trigonal Cu4MgPd6Zn (P-3m1), 1/1 SL by HSE06 hybrid DFT -> electronic density of states near the Fermi level (within about 0.4 eV) 0.151 states/eV per atom